Computed values

formula & space group & functional & result \\
\hline
Ti2MoGe2Si4 & C222 & DFT-PBEsol & conventional cell volume 254.0 Å³; number of atoms in the cell 18 \\
Zr2V4Ga3C3 & C2/c & DFT-r2SCAN & conventional cell volume 623.0 Å³; number of formula units Z 4 \\
Zn5(CN2)4(OH)F & Imm2 & r2SCAN+rVV10 & conventional cell volume (40 atoms) 509.6 Å³ \\
zinc-blende SrO & - & DFT-PBE & conventional cell volume 176.9 Å³; number of formula units Z 4 \\
Ba2OsCdC6 & Fm-3m & MACE-MPA-0 (machine-learned potential) & conventional cell volume (40 atoms) 672.4 Å³ \\
beta-Si3N4 & P63/m & SCAN & conventional cell volume (Z = 2) 144.9 Å³ \\
Y6OsO12 & R-3 & DFT-PBEsol & conventional cell volume (hexagonal axes) 755.2 Å³; number of formula units Z 3 \\
Mg2O(CN2) & P63/mmc & r2SCAN+rVV10 & conventional cell volume (12 atoms) 120.4 Å³; volume per atom 10.03 Å³ \\
CsGaS2-mC16 & - & DFT-PBE & conventional cell volume 531.7 Å³; number of atoms in the cell 16; volume per atom 33.23 Å³ \\
Ca2Si5N8 & Cc & r2SCAN+rVV10 & conventional cell volume (Z = 4) 717.0 Å³ \\
ZnCdSb8 & P-1 & PET-MAD-S 1.6 (machine-learned potential) & conventional cell volume 314.1 Å³; number of atoms in the cell 10 \\
KCu4Se3 & P4/mmm & DFT-r2SCAN & conventional cell volume 155.4 Å³; number of atoms in the cell 8 \\
CsCl-type CsBr & Pm-3m & PET-MAD-S 1.6 (machine-learned potential) & conventional cell volume 80.87 Å³; number of atoms in the cell 2 \\
SrGa2Te4 & I422 & DFT-HSE06 & conventional cell volume (14 atoms) 466.9 Å³ \\
CsIrTaO6 & Imma & DFT-r2SCAN & conventional cell volume (Z = 4) 553.0 Å³; volume per atom 15.36 Å³ \\
Ca3Cu2Pb2As4 & P-3m1 & r2SCAN+rVV10 & conventional cell volume (11 atoms) 261.9 Å³; volume per atom 23.81 Å³ \\
AgBiSCl2 & Cmcm & DFT-PBE & conventional cell volume 503.0 Å³; number of formula units Z 4; volume per atom 25.15 Å³ \\
MnGa2F6 & C2/c & r2SCAN+U & conventional cell volume 537.5 Å³; number of atoms in the cell 36 \\
RhPt6Cu2 & P42/mnm & DFT-r2SCAN & conventional cell volume (18 atoms) 258.7 Å³; volume per atom 14.37 Å³ \\
CuAgTlAlS4 & I-4 & DFT-PBEsol & conventional cell volume 339.2 Å³; number of formula units Z 2 \\
W2Si3P6Se & P3m1 & rev-vdW-DF2 & conventional cell volume 226.1 Å³; number of formula units Z 1 \\
ScCdNi4 & F-43m & MS-B86bl & conventional cell volume (24 atoms) 317.9 Å³ \\
γ'-MoC & P63/mmc & HISS & conventional cell volume 80.64 Å³; number of formula units Z 4 \\
Ba2Au3Si & Pmm2 & DFT-HSE06 & conventional cell volume 169.2 Å³; number of formula units Z 1 \\